Computed values

With r2SCAN+rVV10, we obtain for B2SO6 (I-42d) a unit-cell volume of 346.3 Å³, a number of atoms in the cell of 36 and a volume per atom of 9.620 Å³.
Calculations on CaMn2B2 (I4/mmm) with DFT-r2SCAN yield a unit-cell volume of 138.6 Å³ and a number of atoms in the cell of 10.
With DFT-PBEsol, we obtain for BaPbTi2O6 (P4/mmm) a unit-cell volume (10 atoms) of 122.8 Å³ and a volume per atom of 12.28 Å³.
With DFT-HSE06, we obtain for CoCuSn6 (R-3) a unit-cell volume (hexagonal axes) of 551.8 Å³, a number of atoms in the cell of 24 and a volume per atom of 22.99 Å³.
Calculations on Zr4ZnSb (P4/mcc) with DFT-PBEsol yield a unit-cell volume of 249.5 Å³ and a number of atoms in the cell of 12.
Calculations on LaN (Fm-3m) with optB88-vdW yield a unit-cell volume of 151.0 Å³, a number of formula units Z of 4 and a volume per atom of 18.88 Å³.
Calculations on TiPt (Pnma) with DFT-PBEsol yield a unit-cell volume of 122.0 Å³, a number of atoms in the cell of 8 and a volume per atom of 15.25 Å³.
Calculations on Ti3Sn (Pm-3m) with HISS yield a unit-cell volume (4 atoms) of 70.99 Å³.